{"compound": "Ca₂SbTaO₆", "space_group": "P4/mmm", "method": "MACE-MPA-0 (machine-learned potential)", "volume of the conventional unit cell (Z = 1) [Å³]": 142.4, "volume per atom [Å³]": 14.24}